Calculated properties

crystal  symmetry  functional  result
tetragonal CdCl₂  P4̄m2  PBE+D3(BJ)  volume of the unit cell 85.84 Å³; number of atoms in the cell 3
cubic LiScC  F4̄3m  PBEsol  volume of the unit cell (Z = 4) 147.3 Å³
orthorhombic Y₃SbS₂  Immm  r2SCAN  volume of the unit cell 288.9 Å³; number of atoms in the cell 12; volume per atom 24.08 Å³
monoclinic NbMoS₄  C2/m  LDA  volume of the unit cell (24 atoms) 421.0 Å³; volume per atom 17.54 Å³
trigonal Cd₂Hg₂SSe₃  P3m1  r2SCAN  volume of the unit cell 226.5 Å³; number of formula units Z 1
rhombohedral MgB₂ZrO₆  R3̄  MACE-MPA-0 (machine-learned potential)  volume of the unit cell (hexagonal axes, 30 atoms) 309.1 Å³; volume per atom 10.30 Å³
Ti3PtN  Pm-3m  r2SCAN  volume of the unit cell (5 atoms) 67.90 Å³
ZrTi3Si3Ge  Pm  PBEsol  volume of the unit cell 124.3 Å³; number of atoms in the cell 8
tetragonal Ag₈Cd  I4/mmm  GFN1-xTB (tight binding)  volume of the unit cell 337.8 Å³; number of atoms in the cell 18
orthorhombic Na₂MoO₄  Pnma  r2SCAN  volume of the unit cell (Z = 4) 426.4 Å³
rhombohedral ZrSe₂  R3̄m  optB88-vdW  volume of the unit cell (hexagonal axes, Z = 3) 241.1 Å³
tetragonal TiRh₂Ni  P4/mmm  HSE06  volume of the unit cell 52.00 Å³; number of formula units Z 1
rock-salt YAs  Fm-3m  PET-OMAD-S (machine-learned potential)  volume of the unit cell (8 atoms) 190.0 Å³; volume per atom 23.76 Å³
tetragonal Sr₃Ga  P4/mmm  PET-OMat-S (machine-learned potential)  volume of the unit cell 167.9 Å³; number of formula units Z 1
tetragonal CuGa₂PS₂  I4̄m2  r2SCAN+rVV10  volume of the unit cell (Z = 2) 227.6 Å³; volume per atom 18.97 Å³
rhombohedral Sn₂Si₂Ge₃C  R3m  PET-OMAD-S (machine-learned potential)  volume of the unit cell (hexagonal axes, Z = 3) 512.3 Å³; volume per atom 21.34 Å³